First-principles data

Ba₂Pd₄InSb₃ [P4̄m2, tetragonal] was studied in r2SCAN, where its volume-specific absorption cross-section σ_abs/V of a small sphere in H₂O (400–700 nm) equals 28 μm²/μm³ and its volume-specific absorption cross-section σ_abs/V of a small sphere in H₂O (700–1350 nm) equals 7.4 μm²/μm³.

BaPtGa₆ [P4/mmm, tetragonal] was studied in r2SCAN, where its volume-specific absorption cross-section σ_abs/V of a small sphere in H₂O (400–700 nm) equals 15 μm²/μm³ and its volume-specific absorption cross-section σ_abs/V of a small sphere in H₂O (700–1350 nm) equals 5.4 μm²/μm³.

ScZr₂Rh [I4/mmm, tetragonal] was studied in r2SCAN, where its volume-specific absorption cross-section σ_abs/V of a small sphere in H₂O (400–700 nm) equals 17 μm²/μm³ and its volume-specific absorption cross-section σ_abs/V of a small sphere in H₂O (700–1350 nm) equals 5.0 μm²/μm³.

Within r2SCAN, CaMn₂Ga₉ [P6/mmm, hexagonal] is found to have a volume-specific absorption cross-section σ_abs/V of a small sphere in H₂O (400–700 nm) of 9.2 μm²/μm³ and a volume-specific absorption cross-section σ_abs/V of a small sphere in H₂O (700–1350 nm) of 3.7 μm²/μm³.

Within r2SCAN, ZrZnSb2 [Amm2] is found to have a volume-specific absorption cross-section σ_abs/V of a small sphere in H₂O (400–700 nm) of 14 μm²/μm³ and a volume-specific absorption cross-section σ_abs/V of a small sphere in H₂O (700–1350 nm) of 6.9 μm²/μm³.

Within r2SCAN, CdPd3O4 [Pm-3n] is found to have a volume-specific absorption cross-section σ_abs/V of a small sphere in H₂O (400–700 nm) of 17 μm²/μm³ and a volume-specific absorption cross-section σ_abs/V of a small sphere in H₂O (700–1350 nm) of 4.6 μm²/μm³.

Within r2SCAN, TiZn6Al [Cmmm] is found to have a volume-specific absorption cross-section σ_abs/V of a small sphere in H₂O (400–700 nm) of 8.6 μm²/μm³ and a volume-specific absorption cross-section σ_abs/V of a small sphere in H₂O (700–1350 nm) of 3.2 μm²/μm³.

Within r2SCAN, Mg₈GaAl₂ [Immm, orthorhombic] is found to have a volume-specific absorption cross-section σ_abs/V of a small sphere in H₂O (400–700 nm) of 5.8 μm²/μm³ and a volume-specific absorption cross-section σ_abs/V of a small sphere in H₂O (700–1350 nm) of 2.5 μm²/μm³.

Within r2SCAN, Ca2Ni4SnGe3 [P-4m2] is found to have a volume-specific absorption cross-section σ_abs/V of a small sphere in H₂O (400–700 nm) of 28 μm²/μm³ and a volume-specific absorption cross-section σ_abs/V of a small sphere in H₂O (700–1350 nm) of 5.3 μm²/μm³.

Within r2SCAN, SrLa2Ge6 [P6/mmm] is found to have a volume-specific absorption cross-section σ_abs/V of a small sphere in H₂O (400–700 nm) of 17 μm²/μm³ and a volume-specific absorption cross-section σ_abs/V of a small sphere in H₂O (700–1350 nm) of 5.7 μm²/μm³.

Within r2SCAN, HoIrGe₂ [Immm, orthorhombic] is found to have a volume-specific absorption cross-section σ_abs/V of a small sphere in H₂O (400–700 nm) of 12 μm²/μm³ and a volume-specific absorption cross-section σ_abs/V of a small sphere in H₂O (700–1350 nm) of 7.4 μm²/μm³.

Pd₃Au₂Sn₂ [C2/m, monoclinic] was studied in r2SCAN, where its volume-specific absorption cross-section σ_abs/V of a small sphere in H₂O (400–700 nm) equals 20 μm²/μm³ and its volume-specific absorption cross-section σ_abs/V of a small sphere in H₂O (700–1350 nm) equals 4.6 μm²/μm³.

Within r2SCAN, LaMgGa [P6̄2m, hexagonal] is found to have a volume-specific absorption cross-section σ_abs/V of a small sphere in H₂O (400–700 nm) of 15 μm²/μm³ and a volume-specific absorption cross-section σ_abs/V of a small sphere in H₂O (700–1350 nm) of 3.3 μm²/μm³.

Hf₄InAlC₂ [P3̄m1, trigonal] was studied in r2SCAN, where its volume-specific absorption cross-section σ_abs/V of a small sphere in H₂O (400–700 nm) equals 15 μm²/μm³ and its volume-specific absorption cross-section σ_abs/V of a small sphere in H₂O (700–1350 nm) equals 5.9 μm²/μm³.

Within r2SCAN, NbRhGa [P6̄2m, hexagonal] is found to have a volume-specific absorption cross-section σ_abs/V of a small sphere in H₂O (400–700 nm) of 10 μm²/μm³ and a volume-specific absorption cross-section σ_abs/V of a small sphere in H₂O (700–1350 nm) of 3.0 μm²/μm³.

Within r2SCAN, Sr2CaSi2 [Immm] is found to have a volume-specific absorption cross-section σ_abs/V of a small sphere in H₂O (400–700 nm) of 14 μm²/μm³ and a volume-specific absorption cross-section σ_abs/V of a small sphere in H₂O (700–1350 nm) of 3.3 μm²/μm³.

BaGa₂Al₂ [I4/mmm, tetragonal] was studied in r2SCAN, where its volume-specific absorption cross-section σ_abs/V of a small sphere in H₂O (400–700 nm) equals 12 μm²/μm³ and its volume-specific absorption cross-section σ_abs/V of a small sphere in H₂O (700–1350 nm) equals 4.6 μm²/μm³.

SrIr3B2 [P6/mmm] was studied in r2SCAN, where its volume-specific absorption cross-section σ_abs/V of a small sphere in H₂O (400–700 nm) equals 13 μm²/μm³ and its volume-specific absorption cross-section σ_abs/V of a small sphere in H₂O (700–1350 nm) equals 7.0 μm²/μm³.

Within r2SCAN, ThPtSi [I4₁md, tetragonal] is found to have a volume-specific absorption cross-section σ_abs/V of a small sphere in H₂O (400–700 nm) of 14 μm²/μm³ and a volume-specific absorption cross-section σ_abs/V of a small sphere in H₂O (700–1350 nm) of 7.2 μm²/μm³.

Ti₂MnGa₂ [P4/mbm, tetragonal] was studied in r2SCAN, where its volume-specific absorption cross-section σ_abs/V of a small sphere in H₂O (400–700 nm) equals 15 μm²/μm³ and its volume-specific absorption cross-section σ_abs/V of a small sphere in H₂O (700–1350 nm) equals 5.6 μm²/μm³.

Cs2HgOH [P21/m] was studied in r²SCAN+rVV10, where its volume-specific absorption cross-section σ_abs/V of a small sphere in H₂O (400–700 nm) equals 9.2 μm²/μm³ and its volume-specific absorption cross-section σ_abs/V of a small sphere in H₂O (700–1350 nm) equals 34 μm²/μm³.

Within r2SCAN, Y6Zn23 [Fm-3m] is found to have a volume-specific absorption cross-section σ_abs/V of a small sphere in H₂O (400–700 nm) of 13 μm²/μm³ and a volume-specific absorption cross-section σ_abs/V of a small sphere in H₂O (700–1350 nm) of 3.8 μm²/μm³.

Within r2SCAN, ScMgPd₄Ga₂ [P4/mmm, tetragonal] is found to have a volume-specific absorption cross-section σ_abs/V of a small sphere in H₂O (400–700 nm) of 21 μm²/μm³ and a volume-specific absorption cross-section σ_abs/V of a small sphere in H₂O (700–1350 nm) of 8.9 μm²/μm³.

YTaIr2Al [I-4m2] was studied in r2SCAN, where its volume-specific absorption cross-section σ_abs/V of a small sphere in H₂O (400–700 nm) equals 14 μm²/μm³ and its volume-specific absorption cross-section σ_abs/V of a small sphere in H₂O (700–1350 nm) equals 6.6 μm²/μm³.

Within r2SCAN, Mg₃Al₁₃ [Amm2, orthorhombic] is found to have a volume-specific absorption cross-section σ_abs/V of a small sphere in H₂O (400–700 nm) of 3.4 μm²/μm³ and a volume-specific absorption cross-section σ_abs/V of a small sphere in H₂O (700–1350 nm) of 1.2 μm²/μm³.

Pt₃CuSi₅ [C2/c, monoclinic] was studied in r2SCAN, where its volume-specific absorption cross-section σ_abs/V of a small sphere in H₂O (400–700 nm) equals 23 μm²/μm³ and its volume-specific absorption cross-section σ_abs/V of a small sphere in H₂O (700–1350 nm) equals 6.6 μm²/μm³.

Within r2SCAN, YRuGe₂ [Immm, orthorhombic] is found to have a volume-specific absorption cross-section σ_abs/V of a small sphere in H₂O (400–700 nm) of 15 μm²/μm³ and a volume-specific absorption cross-section σ_abs/V of a small sphere in H₂O (700–1350 nm) of 7.1 μm²/μm³.

Within r²SCAN+rVV10, BaAg₂GaSe₄ [I222, orthorhombic] is found to have a volume-specific absorption cross-section σ_abs/V of a small sphere in H₂O (400–700 nm) of 5.7 μm²/μm³ and a volume-specific absorption cross-section σ_abs/V of a small sphere in H₂O (700–1350 nm) of 8.0 μm²/μm³.

Pd₆Ga₂Sb [P6̄2m, hexagonal] was studied in r2SCAN, where its volume-specific absorption cross-section σ_abs/V of a small sphere in H₂O (400–700 nm) equals 18 μm²/μm³ and its volume-specific absorption cross-section σ_abs/V of a small sphere in H₂O (700–1350 nm) equals 6.8 μm²/μm³.

Within r2SCAN, Ca₂IrGa₂ [C2/c, monoclinic] is found to have a volume-specific absorption cross-section σ_abs/V of a small sphere in H₂O (400–700 nm) of 25 μm²/μm³ and a volume-specific absorption cross-section σ_abs/V of a small sphere in H₂O (700–1350 nm) of 8.3 μm²/μm³.

Within r2SCAN, Ca2PtGe [P21/m] is found to have a volume-specific absorption cross-section σ_abs/V of a small sphere in H₂O (400–700 nm) of 23 μm²/μm³ and a volume-specific absorption cross-section σ_abs/V of a small sphere in H₂O (700–1350 nm) of 5.6 μm²/μm³.

Within r2SCAN, Pd5CuBi2 [Pmma] is found to have a volume-specific absorption cross-section σ_abs/V of a small sphere in H₂O (400–700 nm) of 16 μm²/μm³ and a volume-specific absorption cross-section σ_abs/V of a small sphere in H₂O (700–1350 nm) of 4.6 μm²/μm³.